At the PBE bands corrected to HSE06 with PBE electron-phonon scattering, in energy-diffusion and device equations level, a 10 um, 1E16/cm3 doped 3C-AlGaN2 drift region shows a breakdown voltage of 1990 V and a peak field at breakdown of 3.03 MV/cm.